Calculated properties

compound  space group  system  theory  remark  result
Pd5Zn2Si  Pbam, orthorhombic  -  DFT (r2SCAN)  -  elastic modulus c44 69.5 GPa; elastic modulus c55 82.3 GPa; elastic modulus c66 39.4 GPa
Ca3In2Ga9  Immm, orthorhombic  -  DFT (r2SCAN)  -  imaginary part of the interband dielectric function at 0.5 eV 94; imaginary part of the interband dielectric function at 0.75 eV 46; imaginary part of the interband dielectric function at 1 eV 31; imaginary part of the interband dielectric function at 1.25 eV 26; imaginary part of the interband dielectric function at 1.5 eV 24; imaginary part of the interband dielectric function at 2 eV 31
NaInS2  P-4m2, tetragonal  (112) surface  DFT (r2SCAN)  -  γ_surf 0.47 J/m^2
NaBaTeF  P4/nmm  -  N12  -  G_H 17.04 GPa; aggregate Young's modulus Y (VRH) 43.59 GPa; elastic stiffness coefficient c11 61.46 GPa; elastic stiffness coefficient c12 16.31 GPa; elastic stiffness coefficient c13 25.21 GPa
CsKBr2F2  I4mm, tetragonal  -  r2SCAN+rVV10 shifted to the HSE06 gap  -  RI at 589 nm (polarization ⊥ c) 1.56; index of refraction along c at a wavelength of 589 nm 2.20
Cu3RhO6  R3  -  hybrid DFT (HSE06)  -  calculated electronic band gap 1.06 eV
CaSc5S6  C2/m, monoclinic  -  DFT (r2SCAN)  -  imaginary part of the interband dielectric function at 0.5 eV 64; imaginary part of the interband dielectric function at 0.75 eV 12; imaginary part of the interband dielectric function at 1 eV 4.6; imaginary part of the interband dielectric function at 1.25 eV 2.5; imaginary part of the interband dielectric function at 1.5 eV 1.8; imaginary part of the interband dielectric function at 2 eV 1.6
Mg4HgSe5  I-4m2, tetragonal  -  r2SCAN+rVV10  -  net magnetization 0.00 μ_B/atom
C16H14N2NiO5  P-1, triclinic  -  r2SCAN+rVV10  -  mean atomic volume 9.2 A^3/atom
Ca4Ni4Si3  Cmcm, orthorhombic  -  DFT (r2SCAN)  -  formation enthalpy -0.54 eV atom⁻¹
MoMg6  Fm-3m, cubic  -  DFT (r2SCAN)  -  electronic DOS in a window of about ±0.2 eV centered on the Fermi energy 0.979 states/eV per atom; G_H 22.59 GPa; aggregate Young's modulus Y (VRH) 59.34 GPa; elastic stiffness coefficient c11 70.27 GPa; elastic stiffness coefficient c12 44.45 GPa; elastic stiffness coefficient c44 32.85 GPa
BaCaCuAl  R3m, rhombohedral  -  r2SCAN+rVV10  -  electronic DOS in a window of about ±0.2 eV centered on the Fermi energy 0.818 states/eV per atom; mean carrier speed at the Fermi energy 3.222 10⁵ m/s
Ti6C3N2  C2/m, monoclinic  (131) surface, top layer Ti6C3N2, then Ti6C3N2  DFT (r2SCAN)  -  vacuum work function 3.50 eV
NH4Sn(SO4)F  P2_1/c, monoclinic  -  r2SCAN+rVV10  -  nearest-neighbour N–H distance 1.03 Å; nearest-neighbour S–O distance 1.45 Å; nearest-neighbour H–F distance 1.79 Å; nearest-neighbour Sn–F distance 2.03 Å
ZrRhCuAl  F-43m  -  DFT (r2SCAN)  -  unscreened Drude plasma energy 4.19 eV; lowest plasmon frequency 15.17 eV; solar absorptance of an opaque sample 49 %; luminous transmittance T_lum for a 10 nm thin film 28 %; average imaginary part of the interband relative permittivity (800–2500 nm) 21
W2S  P4/nmm, tetragonal  -  rev-vdW-DF2  -  lowest optical phonon frequency at Γ (imaginary shown as negative) 64.03 cm-1
Sr4GaGe3  Pmm2, orthorhombic  -  DFT (r2SCAN)  -  gallium electric field gradient (V_zz) 2.47 ×10²¹ V/m²; electric field gradient asymmetry η at the gallium nucleus 0.32; magnitude of C_Q(Ga) 10.2 MHz; Ga NQR frequency ν_NQR (highest line) 5.19 MHz
CsIOF4  Pnma, orthorhombic  -  DFT (r2SCAN)  -  mean net atomic charge of Cs from Bader analysis 0.95 e; mean net atomic charge of I from Bader analysis 2.97 e; mean net atomic charge of O from Bader analysis -1.09 e; mean net atomic charge of F from Bader analysis -0.71 e
Na2LiZr3Rh3Sn3  Imm2, orthorhombic  -  SG4  doubtful  electron effective mass m* 1.85 m₀
Co2MnSi(110) [Fm-3m]/calcium stannate (001) [Pnma] junction, fit 2  -  -  r2SCAN+rVV10  this method failed a lab check: work of separation  work of separation 1.70 J/m^2
RbCuThSe3  Cmcm  -  r2SCAN+rVV10  -  DOS effective mass m_d* of the conduction band 1.0 m₀; N_C (300 K) 2.5e+19 per cm³; E_CB2 − E_CB1 0.20 eV; effective mass of a hole (m*_h) 1.2 m₀; valence-band density-of-states effective mass 2.0 m₀; valence band effective density of states N_v at 300 K 7.2e+19 per cm³
Nb6RuIn  Pm-3, cubic  Au atom occupying a Ru lattice site, 1 in every 4 substituted  DFT (r2SCAN)  -  electronic DOS in a window of about ±0.4 eV centered on the Fermi energy 0.857 states/eV per atom
B20 PtAl  P2_13, cubic  uniaxial strain ∥ [111]: +1.2%  DFT (r2SCAN)  -  lowest optical phonon frequency at Γ (imaginary shown as negative) 96.64 cm-1
BaLa8  I4/mmm, tetragonal  -  r2SCAN+rVV10  -  rigidity modulus 11 GPa; Young modulus 28 GPa